zinc-blende aluminum arsenide (space group F-43m, No. 216) (-2% uniaxial strain along [111]) was studied in HSE06@PBE, where its calculated VBM–CBM gap equals 1.9 eV. In the lab, unstrained AlAs (zincblende, F-43m) shows a band gap of 2.15 eV (300 K, indirect, excitonic gap, photoluminescence). W4Ti (space group R-3m, No. 166) was studied in EAM (force field) (remark: without LO-TO splitting), where its maximum zone-center phonon frequency (no LO-TO splitting) equals 303 cm⁻¹.